{"compound": "ScTiSbO6", "space_group": "P-31c", "system": "substitutional Cr on the Sc site (Cr_Sc)", "method": "r²SCAN with HSE06 band edges", "transition level above valence band (0/-1) [eV]": 3.89, "transition level below conduction band (0/-1) [eV]": 0.55}
{"compound": "Sc2PdSi3", "space_group": "Fmmm", "method": "r²SCAN", "shear modulus [GPa]": 61.5, "Young's modulus [GPa]": 156, "Poisson ratio": 0.27, "density [g/cm³]": 4.51, "hydrostatic bulk modulus [GPa]": 104, "universal anisotropy index": 0.55}